Sc<sub>2</sub>Co<sub>3</sub>Al (P6<sub>3</sub>/mmc, #194) by r²SCAN + spin-orbit coupling -> Co orbital moment for magnetization along the c axis 0.070 μ_B, μ<sub>orb</sub> of Co (spins ∥ a) 0.067 μ_B
Sc<sub>2</sub>CoAs<sub>2</sub> (P6<sub>3</sub>/mmc, #194) by r²SCAN + spin-orbit coupling -> Sc orbital moment for magnetization along the c axis -0.001 μ_B, Co orbital moment for magnetization along the c axis 0.034 μ_B, orbital magnetic moment of scandium with spins along [120] -0.002 μ_B, orbital magnetic moment of cobalt with spins along [120] 0.064 μ_B
MnCo<sub>2</sub>NiGa<sub>4</sub> (R-3m, #166) by r²SCAN + spin-orbit coupling -> Co orbital moment for magnetization along the c axis 0.050 μ_B, Ni orbital moment for magnetization along the c axis 0.013 μ_B, μ<sub>orb</sub> of Co (spins ∥ a) 0.053 μ_B, μ<sub>orb</sub> of Ni (spins ∥ a) 0.013 μ_B
NiTi<sub>2</sub>S<sub>4</sub> (C2/m, #12) by r²SCAN + spin-orbit coupling -> orbital moment μ<sub>L</sub> of Ni for b-axis magnetisation 0.053 μ_B, orbital moment μ<sub>L</sub> of Ti for b-axis magnetisation -0.002 μ_B
W3Fe3C (Fd-3m) by r²SCAN + spin-orbit coupling -> μ<sub>orb</sub> of W (spins ∥ a) 0.014 μ_B
Li5MnCl8 (Cmmm) by r²SCAN + spin-orbit coupling -> orbital moment μ<sub>L</sub> of Mn for b-axis magnetisation -0.008 μ_B
TiFe<sub>2</sub>Al<sub>5</sub> (I4/mmm, #139) by r²SCAN + spin-orbit coupling -> Ti orbital moment for magnetization along the c axis -0.003 μ_B, μ<sub>orb</sub> of Ti (spins ∥ a) -0.004 μ_B
GdPdBi (F-43m) by r²SCAN + spin-orbit coupling -> orbital magnetic moment of palladium with spins along [1 −1 1] 0.005 μ_B, orbital magnetic moment of palladium with spins along [110] 0.002 μ_B
VCoGa<sub>2</sub> (P4/mmm, #123) by r²SCAN + spin-orbit coupling -> μ<sub>orb</sub> of V (spins ∥ a) -0.005 μ_B, V orbital moment for magnetization along the c axis -0.006 μ_B
ZrTi2Pd3 (P4/mmm) by r²SCAN + spin-orbit coupling -> Ti orbital moment for magnetization along the c axis -0.005 μ_B, μ<sub>orb</sub> of Ti (spins ∥ a) -0.001 μ_B
Ti<sub>3</sub>Pd<sub>3</sub>Pt<sub>2</sub> (Pmmm, #47) by r²SCAN + spin-orbit coupling -> μ<sub>orb</sub> of Pt (spins ∥ a) -0.006 μ_B
LaCoP (I41md) by r²SCAN + spin-orbit coupling -> Co orbital moment for magnetization along the c axis 0.081 μ_B, μ<sub>orb</sub> of Co (spins ∥ a) 0.080 μ_B
CrTiN (P4/nmm, #129) by r²SCAN + spin-orbit coupling -> Ti orbital moment for magnetization along the c axis -0.002 μ_B, μ<sub>orb</sub> of Ti (spins ∥ a) -0.005 μ_B
VPd<sub>14</sub>Ga (P4/mmm, #123) by r²SCAN + spin-orbit coupling -> V orbital moment for magnetization along the c axis 0.004 μ_B
Ti<sub>3</sub>FePd<sub>2</sub>Al<sub>3</sub> (P-62m, #189) by r²SCAN + spin-orbit coupling -> Ti orbital moment for magnetization along the c axis -0.005 μ_B, Pd orbital moment for magnetization along the c axis 0.005 μ_B, μ<sub>orb</sub> of Ti (spins ∥ a) -0.001 μ_B, μ<sub>orb</sub> of Pd (spins ∥ a) 0.005 μ_B
ZrV<sub>2</sub>Fe<sub>9</sub> (R-3m, #166) by r²SCAN + spin-orbit coupling -> V orbital moment for magnetization along the c axis -0.051 μ_B, μ<sub>orb</sub> of V (spins ∥ a) -0.049 μ_B
Y<sub>12</sub>MgFe<sub>6</sub> (Im-3, #204) by r²SCAN + spin-orbit coupling -> μ<sub>orb</sub> of Y (spins ∥ a) -0.003 μ_B, μ<sub>orb</sub> of Fe (spins ∥ a) 0.039 μ_B
PbMnIrO<sub>6</sub> (P-31c, #163) by r²SCAN + spin-orbit coupling -> orbital magnetic moment of manganese with spins along [1 −1 0] -0.018 μ_B
NaEuIrH<sub>6</sub> (F-43m, #216) by r²SCAN + spin-orbit coupling -> μ<sub>orb</sub> of Eu (spins ∥ a) -0.085 μ_B
SrCoNiGe<sub>2</sub> (I-4m2, #119) by r²SCAN + spin-orbit coupling -> orbital magnetic moment of cobalt with spins along [110] 0.062 μ_B, orbital magnetic moment of cobalt with spins along [1 −1 0] 0.063 μ_B
Cs<sub>3</sub>MnF<sub>7</sub> (P4/mbm, #127) by r²SCAN + spin-orbit coupling -> Mn orbital moment for magnetization along the c axis -0.017 μ_B
CoPd<sub>6</sub>Cu (Fm-3m, #225) by r²SCAN + spin-orbit coupling -> μ<sub>orb</sub> of Co (spins ∥ a) 0.078 μ_B, μ<sub>orb</sub> of Pd (spins ∥ a) 0.025 μ_B, μ<sub>orb</sub> of Cu (spins ∥ a) 0.003 μ_B
VAsTe4 (C2/m) by r²SCAN + spin-orbit coupling -> orbital magnetic moment of arsenic with spins along [103] 0.002 μ_B, orbital moment μ<sub>L</sub> of V for b-axis magnetisation -0.031 μ_B, orbital moment μ<sub>L</sub> of As for b-axis magnetisation 0.000 μ_B
Ti<sub>4</sub>Co<sub>3</sub> (R-3, #148) by r²SCAN + spin-orbit coupling -> Co orbital moment for magnetization along the c axis 0.041 μ_B, μ<sub>orb</sub> of Co (spins ∥ a) 0.041 μ_B
cubic cobalt diselenide by r²SCAN + spin-orbit coupling -> μ<sub>orb</sub> of Co (spins ∥ a) 0.044 μ_B, μ<sub>orb</sub> of Se (spins ∥ a) 0.004 μ_B
Hf6CrSi2 (P-62m) by r²SCAN + spin-orbit coupling -> orbital magnetic moment of chromium with spins along [210] -0.098 μ_B, Cr orbital moment for magnetization along the c axis -0.087 μ_B
V<sub>2</sub>Ni<sub>8</sub>Pt (C2/m, #12) by r²SCAN + spin-orbit coupling -> orbital moment μ<sub>L</sub> of V for b-axis magnetisation -0.009 μ_B
ZnMnCr<sub>4</sub>Te<sub>8</sub> (F-43m, #216) by r²SCAN + spin-orbit coupling -> μ<sub>orb</sub> of Mn (spins ∥ a) 0.029 μ_B, μ<sub>orb</sub> of Cr (spins ∥ a) 0.017 μ_B
Ti6Co5Pd (Immm) by r²SCAN + spin-orbit coupling -> Pd orbital moment for magnetization along the c axis 0.005 μ_B
Fe2CoB2 (Immm) by r²SCAN + spin-orbit coupling -> orbital moment μ<sub>L</sub> of Co for b-axis magnetisation 0.047 μ_B, μ<sub>orb</sub> of Co (spins ∥ a) 0.051 μ_B
ScFe<sub>4</sub>Ru (F-43m, #216) by r²SCAN + spin-orbit coupling -> μ<sub>orb</sub> of Fe (spins ∥ a) 0.036 μ_B, μ<sub>orb</sub> of Ru (spins ∥ a) 0.026 μ_B
Sc<sub>3</sub>CoNi<sub>2</sub> (P4/mmm, #123) by r²SCAN + spin-orbit coupling -> Co orbital moment for magnetization along the c axis 0.040 μ_B, Ni orbital moment for magnetization along the c axis 0.009 μ_B, μ<sub>orb</sub> of Co (spins ∥ a) 0.044 μ_B